First-principles data

At the r²SCAN+U level, Zn2CrSbO6 (P21/m) shows an electric field gradient (EFG) Vzz at chromium nuclei of 1.48 ×10²¹ V/m², a η of the EFG at Cr of 0.62, a Cr NQCC (absolute value) of 5.37 MHz, a highest pure quadrupole resonance frequency of chromium of 2.85 MHz, an electric field gradient (EFG) Vzz at antimony nuclei of 16.3 ×10²¹ V/m² and a η of the EFG at Sb of 0.11.

According to r²SCAN, ZrSiAs2 (Pm) has an electric field gradient (EFG) Vzz at zirconium nuclei of 2.88 ×10²¹ V/m², a η of the EFG at Zr of 0.53, a Zr NQCC (absolute value) of 12.2 MHz, a highest pure quadrupole resonance frequency of zirconium of 3.50 MHz, an electric field gradient (EFG) Vzz at silicon nuclei of -3.74 ×10²¹ V/m² and a η of the EFG at Si of 0.48.

According to r²SCAN, KZn3(CO3)4 (R32) has an electric field gradient (EFG) Vzz at potassium nuclei of -2.75 ×10²¹ V/m², a η of the EFG at K of 0.00, a K NQCC (absolute value) of 4.00 MHz, a highest pure quadrupole resonance frequency of potassium of 2.00 MHz, an electric field gradient (EFG) Vzz at zinc nuclei of 1.98 ×10²¹ V/m² and a η of the EFG at Zn of 0.20.

According to r²SCAN, Sr3MgRe2N6 (P-3m1) has an electric field gradient (EFG) Vzz at magnesium nuclei of -0.64 ×10²¹ V/m², a η of the EFG at Mg of 0.00, a Mg NQCC (absolute value) of 3.08 MHz, a highest pure quadrupole resonance frequency of magnesium of 0.925 MHz, an electric field gradient (EFG) Vzz at rhenium nuclei of 42.1 ×10²¹ V/m² and a η of the EFG at Re of 0.00.

At the r²SCAN level, Ba3Au2Al2 (Immm) shows an electric field gradient (EFG) Vzz at aluminum nuclei of 0.71 ×10²¹ V/m², a η of the EFG at Al of 0.36, an Al NQCC (absolute value) of 2.51 MHz and a highest pure quadrupole resonance frequency of aluminum of 0.736 MHz.

At the r²SCAN+rVV10 level, Y6SnAs2Te3 (C2/m) shows an electric field gradient (EFG) Vzz at tin nuclei of 1.32 ×10²¹ V/m², a η of the EFG at Sn of 0.11, an electric field gradient (EFG) Vzz at arsenic nuclei of -1.15 ×10²¹ V/m², a η of the EFG at As of 0.65, an As NQCC (absolute value) of 8.62 MHz and a highest pure quadrupole resonance frequency of arsenic of 4.61 MHz.

According to r²SCAN, YScPdAg (P4mm) has an electric field gradient (EFG) Vzz at palladium nuclei of -1.83 ×10²¹ V/m², a η of the EFG at Pd of 0.00, a Pd NQCC (absolute value) of 29.2 MHz, a highest pure quadrupole resonance frequency of palladium of 8.75 MHz, an electric field gradient (EFG) Vzz at silver nuclei of -1.08 ×10²¹ V/m² and a η of the EFG at Ag of 0.00.

At the r²SCAN level, MgAlF5 (P212121) shows an electric field gradient (EFG) Vzz at magnesium nuclei of -0.48 ×10²¹ V/m², a η of the EFG at Mg of 0.33, a Mg NQCC (absolute value) of 2.30 MHz, a highest pure quadrupole resonance frequency of magnesium of 0.676 MHz, an electric field gradient (EFG) Vzz at aluminum nuclei of -1.17 ×10²¹ V/m² and a η of the EFG at Al of 0.85.

At the r²SCAN+rVV10 level, SrHgGeS4 (Ama2) shows an electric field gradient (EFG) Vzz at strontium nuclei of -3.35 ×10²¹ V/m², a η of the EFG at Sr of 0.70, a Sr NQCC (absolute value) of 24.7 MHz, a highest pure quadrupole resonance frequency of strontium of 3.95 MHz, an electric field gradient (EFG) Vzz at germanium nuclei of -3.53 ×10²¹ V/m² and a η of the EFG at Ge of 0.77.

According to r²SCAN, YSc2ZrSb2 (I4mm) has an electric field gradient (EFG) Vzz at zirconium nuclei of -7.15 ×10²¹ V/m², a η of the EFG at Zr of 0.00, a Zr NQCC (absolute value) of 30.4 MHz and a highest pure quadrupole resonance frequency of zirconium of 9.12 MHz.

At the r²SCAN level, RbGeF5 (P4/mmm) shows an electric field gradient (EFG) Vzz at rubidium nuclei of -0.50 ×10²¹ V/m², a η of the EFG at Rb of 0.00, a Rb NQCC (absolute value) of 1.61 MHz, a highest pure quadrupole resonance frequency of rubidium of 0.804 MHz, an electric field gradient (EFG) Vzz at germanium nuclei of 16.0 ×10²¹ V/m² and a η of the EFG at Ge of 0.00.

At the r²SCAN+rVV10 level, CeCdI6 (P-31m) shows an electric field gradient (EFG) Vzz at cadmium nuclei of -1.43 ×10²¹ V/m², a η of the EFG at Cd of 0.01, an electric field gradient (EFG) Vzz at iodine nuclei of 21.6 ×10²¹ V/m², a η of the EFG at I of 0.93, an I NQCC (absolute value) of 359 MHz and a highest pure quadrupole resonance frequency of iodine of 96.2 MHz.

According to r²SCAN, BaPdAgSn2 (P4/nmm) has an electric field gradient (EFG) Vzz at barium nuclei of 3.75 ×10²¹ V/m², a η of the EFG at Ba of 0.00, a Ba NQCC (absolute value) of 21.4 MHz, a highest pure quadrupole resonance frequency of barium of 10.7 MHz, an electric field gradient (EFG) Vzz at palladium nuclei of -1.01 ×10²¹ V/m² and a η of the EFG at Pd of 0.00.

According to r²SCAN+rVV10, CaLaBi (I4/mmm) has an electric field gradient (EFG) Vzz at calcium nuclei of -1.01 ×10²¹ V/m², a η of the EFG at Ca of 0.00, a Ca NQCC (absolute value) of 0.996 MHz, a highest pure quadrupole resonance frequency of calcium of 0.213 MHz, an electric field gradient (EFG) Vzz at lanthanum nuclei of -15.1 ×10²¹ V/m² and a η of the EFG at La of 0.63.

According to r²SCAN+rVV10, Rb3SeF (Pm-3m) has an electric field gradient (EFG) Vzz at rubidium nuclei of -5.48 ×10²¹ V/m², a η of the EFG at Rb of 0.00, a Rb NQCC (absolute value) of 17.7 MHz, a highest pure quadrupole resonance frequency of rubidium of 8.85 MHz, an electric field gradient (EFG) Vzz at selenium nuclei of 0.00 ×10²¹ V/m² and an electric field gradient (EFG) Vzz at fluorine nuclei of 0.00 ×10²¹ V/m².

At the r²SCAN level, CeNiC2 (Amm2) shows an electric field gradient (EFG) Vzz at nickel nuclei of 1.42 ×10²¹ V/m², a η of the EFG at Ni of 0.21, a Ni NQCC (absolute value) of 5.57 MHz, a highest pure quadrupole resonance frequency of nickel of 2.81 MHz, an electric field gradient (EFG) Vzz at carbon nuclei of -2.76 ×10²¹ V/m² and a η of the EFG at C of 0.15.